Calculated properties

Q: What does r2SCAN meta-GGA give for CaGd2TlN (space group Imma)?
A: The unit cell volume (20 atoms) is 464.4 Å³.

Task: estimate the MACE-MPA-0 (machine-learned potential) result for Fe6ZnGe (space group P4/mmm).
Answer: unit cell volume 97.22 Å³, number of atoms in the cell 8 and volume per atom 12.15 Å³

Q: What does GGA-PBEsol give for MnNi5Al (space group P4/mmm) (remark: not the ground state)?
A: The unit cell volume (7 atoms) is 82.32 Å³.

Q: What does HSE06 hybrid DFT give for KYW2O8 (space group P4/nnc)?
A: The unit cell volume (Z = 2) is 355.9 Å³.

Q: What does r2SCAN meta-GGA give for NaFe2Pt3 (space group P6/mmm)?
A: The unit cell volume is 103.1 Å³ and the number of formula units Z is 1.

Task: estimate the GGA-PBEsol result for V4Mo3 (space group I4/mmm).
Answer: unit cell volume (Z = 2) 194.6 Å³

Q: What does GGA-PBEsol give for Ce2N2Se (space group P-3m1)?
A: The unit cell volume is 90.46 Å³ and the number of atoms in the cell is 5.

Task: estimate the r2SCAN meta-GGA result for SrThCu2Sn2 (space group P-3m1).
Answer: unit cell volume (Z = 1) 151.9 Å³

Task: estimate the r2SCAN meta-GGA result for Ti2Ge3Si (space group Pmma).
Answer: unit cell volume (12 atoms) 187.2 Å³ and volume per atom 15.60 Å³

Q: What does r2SCAN meta-GGA give for Zr5Rh4Zn (space group P4/mmm)?
A: The unit cell volume (10 atoms) is 177.8 Å³.

Task: estimate the HSE12s result for In2Ga3P4As (space group R3m).
Answer: unit cell volume (hexagonal axes) 687.3 Å³, number of formula units Z 3 and volume per atom 22.91 Å³

Task: estimate the GGA-PBE result for EuGe (space group P2_1/c).
Answer: unit cell volume 417.0 Å³, number of atoms in the cell 16 and volume per atom 26.06 Å³